{"compound": "MnO2", "space_group": "Fd-3m", "method": "DFT (PBE)", "volume of the unit cell [Å³]": 535.7, "number of atoms in the cell": 48}
{"compound": "V6Al2C", "space_group": "Immm", "method": "vdW-DF3-opt1", "volume of the unit cell (Z = 2) [Å³]": 229.2, "volume per atom [Å³]": 12.73}